First-principles data

We ran r²SCAN on double perovskite La2MgTiO6 and found that its formation enthalpy is -3.57 eV/atom. We ran HSE on In5As3Se3 (Cm) and found that its computed direct gap Eg^dir is 1.01 eV, its computed fundamental gap including spin–orbit effects is 0.89 eV, its theoretical density is 5.28 g/cm³ and its decomposition energy (negative if stable) is 15 meV per atom.